When Zr4NiIrGe2Si2 [Cm] is calculated with r2SCAN, the average Ir-site bond length (4 nearest neighbors) is 2.424 Å.